Mo0.72Ti0.16Y0.12 glass was studied in r2SCAN (remark: a learned potential made the glass; some cells are partly ordered; this method failed its lab check), where its κ_tot(300 K) equals 6.34 W/(m·K), its electronic thermal conductivity at 300 K equals 5.68 W/(m·K) and its lattice thermal conductivity at 300 K equals 0.66 W/(m·K). Cd1 Ga1 Sb1 Te1 in Pmn2_1 was studied in HSE06+D3, where its theoretical lowest direct bandgap equals 1.25 eV, its theoretical band gap with SOC equals 1.01 eV, its calculated density equals 5.91 g/cm^3 and its energy relative to competing phases equals 32 meV per atom. Within r2SCAN, Bi1 Ca2 Na3 O6 in Fddd is found to have an a-axis hole mass m_h,a of 3.4 m0, a hole eff. mass (c direction) of 3.5 m0 and a hole effective mass along the b axis of 13 m0. Li3Ag2Cu in Amm2 (-3% biaxial strain in the (001) plane, other dimensions held) was studied in PBEsol, where its density of states N(E) averaged over approximately E_F ± 0.2 eV equals 0.321 states/eV per atom, its strain energy per atom equals 11.30 meV per atom and its mean in-plane stress (negative in compression) equals -4.361 GPa. Within r2SCAN, Al1 O6 Te1 Y1 in P-31c (600 K) is found to have a κ_lat of 5.6 W/(m·K), an isotope-pure lattice thermal conductivity (LTC) of 5.6 W/(m·K), a lattice thermal conductivity at a grain size of 100 nm of 4.3 W/(m·K), a phonon thermal diffusivity D_ph of 1.8 mm²/s, a ρc_v of 3.16 MJ/(m³ K) and a mode-heat-capacity-weighted average anharmonic linewidth as a percentage of frequency of 2.0. Mo1 O5 U1 in Pcca (600 K) was studied in r2SCAN+U, where its median mean free path of heat carriers equals 9.9 nm, its median group velocity of heat-carrying phonons equals 2.7 km s⁻¹ and its median phonon scattering time for heat-carrying modes equals 2.9 ps. The (11-1) surface of Ag2Ga2Te3Se in C2 (ending in Te over AgGa, from the bulk band edges) was studied in HSE06, where its surface IP equals 5.54 eV. Interstitial O in Ba3Al(BO3)3 in R-3 was studied in r2SCAN with HSE06 band edges, where its number of unpaired spins in charge state +1 equals 1, its number of unpaired spins in charge state 0 equals 0.00, its number of unpaired spins in charge state -1 equals 1 and its number of unpaired spins in charge state -2 equals 0.00. FeNi3Pt in P-1 was studied in r2SCAN, where its plasma frequency ω_p equals 5.05 eV, its v_F,rms equals 3.69 ×10⁵ m/s, its figure of merit ρ_0λ equals 10.6 ×10⁻¹⁶ Ω m², its smallest principal plasma frequency equals 4.94 eV, its ħω_p (max) equals 5.12 eV and its ρλ along the most favorable axis equals 9.99 ×10⁻¹⁶ Ω m². Ge1 Hf2 N1 in P6_3/mmc (under biaxial strain of +2.4% in the (0001) plane) was studied in r2SCAN (remark: without LO-TO splitting), where its highest phonon wavenumber at q = 0 (without LO–TO splitting) equals 491 1/cm. TiNbC in P3m1 was studied in r2SCAN, where its orbital-resolved DOS at E_F for Ti 3d (eV⁻¹ per Ti atom) equals 0.80, its orbital-resolved DOS at E_F for Nb 4d (eV⁻¹ per Nb atom) equals 0.65 and its orbital-resolved DOS at E_F for C 2p (eV⁻¹ per C atom) equals 0.071. Within r2SCAN, ordered Mg2.5Zn0.5In in P6_3/mmc is found to have an E_f of -0.06 eV/atom. In the lab, KLiSO4 (P63) shows a density of 2.393 g/cm³. Within r2SCAN, trigonal KLiSO4 is found to have a distance to the convex hull of 0.0 meV per atom, an atomization energy per atom of 4.45 eV/atom and a calculated density of 2.40 g/cm^3. Within r2SCAN, PbTeO3 in P41 is found to have a bulk modulus divided by modulus of rigidity of 1.71, a longitudinal sound velocity v_L of 2.94 km s⁻¹, a transverse sound velocity of 1.69 km s⁻¹, an average speed of sound of 1.87 km s⁻¹, a θ_D of 216 K and a κ_min of 0.53 W/(m·K). Within r2SCAN with spin–orbit coupling, negative charge carriers (e⁻) in Ca5 Ge3 in I4/mcm (remark: The undoped crystal's own electrons and holes change the coefficient by 10 μV/K or more up to 10²⁰ per cm³ at 300 K, up to 10²⁰ at 600 K and up to 10²⁰ at 900 K, and the second set's often at heavier doping and lower temperature too. Those values hang on the overlap, and on giving electrons and holes the same relaxation time. r2SCAN can close a real gap. HSE06 gives these bands no gap) is found to have a maximum power factor per unit relaxation time (PF/τ) at 300 K of 2.6 ×10¹⁰ W/(m K² s), a maximum power factor per unit relaxation time (PF/τ) at 600 K of 8.8 ×10¹⁰ W/(m K² s) and a maximum power factor per unit relaxation time (PF/τ) at 900 K of 15 ×10¹⁰ W/(m K² s). Within r2SCAN+rVV10, Co1 Te5 Ti2 in P-3m1 is found to have a calculated density of 6.44 g/cm^3, an energy relative to competing phases of 27 meV per atom, an atomization energy per atom of 4.05 eV/atom and a DOS(E_F) of 0.46 per eV per atom.